DFT results

Ni4Ca2Sb3As (space group P-4m2), 121Sb nuclear gamma resonance (NGR) spectrum by DFT-r2SCAN -> ⟨δ⟩ relative to InSb 1.50 mm/s